First-principles data

With DFT (r2SCAN), we obtain for Ga(NO₂)₃ in R3̄c a cell volume V (hexagonal axes, 60 atoms) of 1032 Å³ and a volume per atom of 17.20 Å³. With DFT-PBE, we obtain for Hf₃VO₈ in Cm a unit cell volume (Z = 2) of 336.2 Å³. Calculations on Bi₆Se₂S₄Te₃ in Cm with HSE06+D3 yield a unit cell volume (Z = 2) of 884.0 Å³ and a volume per atom of 29.47 Å³. With DFT (r2SCAN), we obtain for Cu₂Al in C2/m a volume of the unit cell (12 atoms) of 149.6 Å³ and a volume per atom of 12.47 Å³. Calculations on HfFe in Pm-3m with DFT (r2SCAN) yield a unit cell volume of 30.56 Å³, a number of atoms in the cell of 2 and a volume per atom of 15.28 Å³. With r²SCAN+SOC, we obtain for Zn₃SnO in Pm3̄m a unit cell volume (5 atoms) of 78.07 Å³ and a volume per atom of 15.61 Å³. Calculations on Cu₂CdSiS₄ in I4̄2m with r²SCANh yield a cell volume (Z = 2) of 305.4 Å³. With DFT-PBEsol, we obtain for Y₂S₂Te in P3̄m1 a conventional cell volume of 128.0 Å³, a number of atoms in the cell of 5 and a volume per atom of 25.61 Å³.